DFT results

When tetragonal tungstic oxide (P4/nmm, No. 129) is calculated with r²SCAN, the C$_{11}$ is 354 GPa, the C$_{12}$ is 196 GPa, the C$_{13}$ is 89.5 GPa, the C$_{33}$ is 178 GPa, the C$_{44}$ is 60.7 GPa and the C$_{66}$ is 285 GPa.